Computed values

Crystal, Method, Calculated E_g(first layer) [eV], Calculated E_g(second layer) [eV]
LaAl0.25Lu0.75O3/Ba0.5Pb0.5HfO3 on LaInO3(001), a dielectric-dependent hybrid with spin–orbit coupling, 6.325, 4.451